Computed values

Q: What does PBEsol+DMFT give for Pb replacing Sb (Pb_{Sb}) in Zr5FeSb3 (P63/mcm) (on 1 of 12 sublattice sites)?
A: The largest instantaneous d-shell magnetic moment is 1.962 Bohr magnetons.